{"formula": "ScCu2AlO4", "sg": "P-3m1, trigonal", "xc": "LDA+U", "volume of the unit cell [Å³]": 87.80, "number of atoms in the cell": 8, "volume per atom [Å³]": 10.98}
{"formula": "NiAs-type NiBi", "xc": "PBEsol", "volume of the unit cell [Å³]": 75.44, "number of atoms in the cell": 4}
{"formula": "Co3Si", "sg": "Fm-3m, cubic", "xc": "PET-OMat-S (machine-learned potential)", "volume of the unit cell [Å³]": 172.7, "number of formula units Z": 4, "volume per atom [Å³]": 10.80}
{"formula": "SrIrSi", "sg": "P4/nmm", "xc": "PBEsol", "volume of the unit cell [Å³]": 138.6, "number of atoms in the cell": 6}
{"formula": "WReSSe3", "sg": "P3m1, trigonal", "xc": "PBE+D3(BJ)", "volume of the unit cell (6 atoms) [Å³]": 114.7}
{"formula": "Fe2CoNi", "sg": "Pmmm, orthorhombic", "xc": "EAM (force field)", "volume of the unit cell (4 atoms) [Å³]": 45.48}
{"formula": "CrWN2", "sg": "Pmm2, orthorhombic", "xc": "r²SCAN", "volume of the unit cell (4 atoms) [Å³]": 36.90}
{"formula": "InGaAsSb", "sg": "Pmm2, orthorhombic", "xc": "SevenNet-l3i5+D3(BJ) (machine-learned potential)", "volume of the unit cell [Å³]": 228.6, "number of formula units Z": 2, "volume per atom [Å³]": 28.58}
{"formula": "SrSnP", "sg": "P21/m", "xc": "r²SCAN", "volume of the unit cell [Å³]": 169.0, "number of atoms in the cell": 6}
{"formula": "Sr2Pt2In", "sg": "C2/c, monoclinic", "xc": "r²SCAN", "volume of the unit cell [Å³]": 503.6, "number of formula units Z": 4}
{"formula": "SrAuAs", "sg": "I41md", "xc": "PBEsol", "volume of the unit cell (12 atoms) [Å³]": 293.0}
{"formula": "ZrNb3Fe8", "sg": "P-3m1, trigonal", "xc": "r²SCAN", "volume of the unit cell [Å³]": 336.0, "number of atoms in the cell": 24, "volume per atom [Å³]": 14.00}
{"formula": "Ti3GaB", "sg": "Pm-3m", "xc": "PBEsol", "volume of the unit cell (Z = 1) [Å³]": 74.39, "volume per atom [Å³]": 14.88}
{"formula": "ZnTaVO6", "sg": "Cm, monoclinic", "xc": "PBEsol", "volume of the unit cell [Å³]": 207.6, "number of atoms in the cell": 18, "volume per atom [Å³]": 11.53}
{"formula": "MgGeN2", "sg": "I-42d, tetragonal", "xc": "r2SCANh", "volume of the unit cell (Z = 4) [Å³]": 185.9, "volume per atom [Å³]": 11.62}
{"formula": "BiZn16Al15O16N16", "sg": "Cm, monoclinic", "xc": "r2SCANh", "volume of the unit cell [Å³]": 1431, "number of formula units Z": 2, "volume per atom [Å³]": 11.18}